- C₁₆H₁₁Cl₄CsO₆ (P1̄), p-type conduction: r²SCAN with spin–orbit coupling (remark: The holes are so heavy that they may hop rather than move in bands, which the calculation assumes) thermoelectric power (TEP) at 900 K with doping of 1e+18 per cubic centimetre 760 uV/K, thermoelectric power (TEP) at 900 K with doping of 1e+19 per cubic centimetre 561 uV/K, thermoelectric power (TEP) at 900 K with doping of 1e+20 per cubic centimetre 362 uV/K, thermoelectric power (TEP) at 900 K with doping of 1e+21 per cubic centimetre 154 uV/K
- YNiRuGe2 (I-4m2): r2SCAN meta-GGA ε″ (interband, 3 eV) 11, ε″ (interband, 5 eV) 8.4
- RbErS2 (R-3m), holes: r²SCAN with spin–orbit coupling thermoelectric power (TEP) at 900 K with doping of 1e+18 per cubic centimetre 708 uV/K, thermoelectric power (TEP) at 900 K with doping of 1e+19 per cubic centimetre 511 uV/K, thermoelectric power (TEP) at 900 K with doping of 1e+20 per cubic centimetre 318 uV/K, thermoelectric power (TEP) at 900 K with doping of 1e+21 per cubic centimetre 154 uV/K
- CoTi₂O₂(PO₄)₂ (P2₁/c): r²SCAN+U highest phonon frequency ω_max 1217 cm-1, maximum ωLO(Γ) 1213 cm-1, mean phonon frequency 479 cm-1, Debye temperature from the mean lattice vibrational frequency 918 K, largest phonon band gap 156 cm-1, zero-point energy 89.0 meV/atom
- Co₁₀AlB₃ (Fm3̄m): r2SCAN meta-GGA plasma energy ħω_p 2.49 eV, vF,rms 1.60 ×10⁵ m/s, product of resistivity and mean free path 18.7 ×10⁻¹⁶ Ω m², spin polarisation of the current 67 %
- SrY3Ir8 (R3m): r2SCAN meta-GGA closest Ir–Ir contact distance 2.65 Å, nearest-neighbour Y–Ir distance 3.10 Å, nearest-neighbour Sr–Ir distance 3.14 Å
- amorphous Nb0.8Ti0.2O2.06N0.23 on 4H-SiC: dielectric-dependent PBE0 (remark: a learned potential made the glass) calculated energy gap of the insulator 4.389 eV
- Be2Zn3S2Se3 (R3m): PBE0 average volume per atom 19.4 A^3/atom
- LiIrGe (P4/nmm): r2SCAN meta-GGA unscreened intraband plasma energy 3.24 eV, lowest bare plasma energy over all polarisations 1.81 eV, lowest plasmon energy ħω_pl 17.62 eV, opaque-surface solar absorptance α_sol 55 %, daylight transmittance of a 10 nm film 20 %, bandwidth of hyperbolic dispersion 0.08 eV
- MnGeO₂ (P2₁): r²SCAN+U+rVV10 effective mass of electrons 0.76 m₀
- B₂SeS₂ (I4̄2d): r²SCAN+rVV10 average volume per atom 19.2 A^3/atom
- LaZn₅Al₇ (Imm2): r2SCAN meta-GGA (remark: metallic, and in good metals electrons carry most of the heat) K/μ 2.80, longitudinal acoustic velocity 4.98 km/s, transverse sound velocity 2.45 km/s, average sound speed v_avg 2.75 km/s, Debye temperature 319 K, κph,min 0.84 W/m-K